## Al2 Bi3 Lu3 N1 [Fmm2]
PET-MAD-S 1.6 (machine-learned potential) results
unit cell volume (36 atoms): 937.5 Å³